AMSET without the carriers' screening of phonons (r²SCAN's bands fitted to HSE06's, with spin-orbit coupling) gives Sn2Sb2Se5 (space group P-3m1) (temperature: 900, bands: hse06, carriers: holes, doping: 19) a Seebeck coefficient calculated with AMSET at 900 K and a hole concentration of 10¹⁹ cm⁻³ of 126 μV/K, an AMSET-calculated p-type power factor maximized over carrier concentration at 900 K of 19.6 μW/(cm K²), an AMSET best-axis power factor S²σ at optimal hole doping at 900 K of 23.5 μW/(cm K²), a best-to-worst-axis S²σ ratio at 900 K from AMSET, at the hole concentration that maximises the best-axis S²σ of 2.0 and a maximum p-type thermoelectric figure of merit at 900 K (assumed κL) of 1.18.